DFT results

MgZnS2 [P-4m2]
functional: DFT-HSE06
volume of the unit cell: 85.44 Å³
number of formula units Z: 1

Nb₃V₄ [I4/mmm]
functional: DFT-r2SCAN
volume of the unit cell: 215.1 Å³
number of atoms in the cell: 14

SnCuPdRh [F-43m]
functional: DFT-r2SCAN
volume of the unit cell: 239.4 Å³
number of atoms in the cell: 16

V₃FeS₆ [P6₃22]
functional: DFT-r2SCAN
conventional cell volume (Z = 2): 324.6 Å³